{"formula": "SnCoFeV", "sg": "F-43m", "xc": "r2SCAN meta-GGA", "number of 3d electrons per vanadium atom in filled states": 3.9, "DOS-weighted average of E − E_F over occupied V 3d states [eV]": -2.28, "number of 3d electrons per iron atom in filled states": 7.0, "DOS-weighted average of E − E_F over occupied Fe 3d states [eV]": -2.00, "number of 3d electrons per cobalt atom in filled states": 7.9, "DOS-weighted average of E − E_F over occupied Co 3d states [eV]": -2.15}
{"formula": "TaUCe2N6", "sg": "P21/c", "xc": "r2SCAN meta-GGA", "number of 5d electrons per cerium atom in filled states": 1.4, "DOS-weighted average of E − E_F over occupied Ce 5d states [eV]": -3.53, "number of 4f electrons per cerium atom in filled states": 1.0, "DOS-weighted average of E − E_F over occupied Ce 4f states [eV]": -1.21, "number of 6d electrons per uranium atom in filled states": 1.8, "DOS-weighted average of E − E_F over occupied U 6d states [eV]": -4.13}
{"formula": "Ga5HfSc4", "sg": "P4/mmm", "xc": "r2SCAN meta-GGA", "number of 3d electrons per scandium atom in filled states": 1.9, "DOS-weighted average of E − E_F over occupied Sc 3d states [eV]": -1.82, "number of 5d electrons per hafnium atom in filled states": 3.1, "DOS-weighted average of E − E_F over occupied Hf 5d states [eV]": -2.22, "number of 4s electrons per gallium atom in filled states": 1.2, "DOS-weighted average of E − E_F over occupied Ga 4s states [eV]": -6.67}
{"formula": "Tl2GaF8", "sg": "C2/m", "xc": "r2SCAN meta-GGA", "number of 4p electrons per gallium atom in filled states": 0.6, "DOS-weighted average of E − E_F over occupied Ga 4p states [eV]": -6.26, "number of 2p electrons per fluorine atom in filled states": 5.5, "DOS-weighted average of E − E_F over occupied F 2p states [eV]": -4.97}
{"formula": "Al3Fe5", "sg": "Cmmm", "xc": "r2SCAN meta-GGA", "number of 3d electrons per iron atom in filled states": 6.8, "DOS-weighted average of E − E_F over occupied Fe 3d states [eV]": -2.69, "number of 3p electrons per aluminum atom in filled states": 2.6, "DOS-weighted average of E − E_F over occupied Al 3p states [eV]": -4.00}
{"formula": "AgNi2Sc2", "sg": "P4/mbm", "xc": "r2SCAN meta-GGA", "number of 3d electrons per scandium atom in filled states": 1.9, "DOS-weighted average of E − E_F over occupied Sc 3d states [eV]": -2.17, "number of 3d electrons per nickel atom in filled states": 8.9, "DOS-weighted average of E − E_F over occupied Ni 3d states [eV]": -1.99, "number of 4d electrons per silver atom in filled states": 9.8, "DOS-weighted average of E − E_F over occupied Ag 4d states [eV]": -5.23}
{"formula": "AlAu6Y2", "sg": "P-3m1", "xc": "r2SCAN meta-GGA", "number of 4d electrons per yttrium atom in filled states": 2.0, "DOS-weighted average of E − E_F over occupied Y 4d states [eV]": -3.16, "number of 5d electrons per gold atom in filled states": 9.7, "DOS-weighted average of E − E_F over occupied Au 5d states [eV]": -4.99, "number of 3p electrons per aluminum atom in filled states": 2.6, "DOS-weighted average of E − E_F over occupied Al 3p states [eV]": -3.85}
{"formula": "ZnFe3V2", "sg": "P4/mmm", "xc": "r2SCAN meta-GGA", "number of 3d electrons per vanadium atom in filled states": 3.9, "DOS-weighted average of E − E_F over occupied V 3d states [eV]": -2.50, "number of 3d electrons per iron atom in filled states": 6.8, "DOS-weighted average of E − E_F over occupied Fe 3d states [eV]": -2.77, "number of 3d electrons per zinc atom in filled states": 9.9, "DOS-weighted average of E − E_F over occupied Zn 3d states [eV]": -7.58}
{"formula": "In2Au2Ba", "sg": "C2/m", "xc": "r2SCAN meta-GGA", "number of 5p electrons per indium atom in filled states": 2.4, "DOS-weighted average of E − E_F over occupied In 5p states [eV]": -2.71}
{"formula": "RuCu2Ba3O9", "sg": "C2/m", "xc": "r2SCAN+U", "number of 2p electrons per oxygen atom in filled states": 5.0, "DOS-weighted average of E − E_F over occupied O 2p states [eV]": -2.50}
{"formula": "Bi2AuCuMg2", "sg": "Pm", "xc": "r2SCAN meta-GGA", "number of 3d electrons per copper atom in filled states": 9.8, "DOS-weighted average of E − E_F over occupied Cu 3d states [eV]": -3.70, "number of 5d electrons per gold atom in filled states": 9.7, "DOS-weighted average of E − E_F over occupied Au 5d states [eV]": -5.65, "number of 6s electrons per bismuth atom in filled states": 1.9, "DOS-weighted average of E − E_F over occupied Bi 6s states [eV]": -11.63}
{"formula": "ScMgCu2", "sg": "P4/mmm", "xc": "r2SCAN meta-GGA", "number of 3d electrons per scandium atom in filled states": 2.1, "DOS-weighted average of E − E_F over occupied Sc 3d states [eV]": -1.97, "number of 3d electrons per copper atom in filled states": 9.8, "DOS-weighted average of E − E_F over occupied Cu 3d states [eV]": -3.27}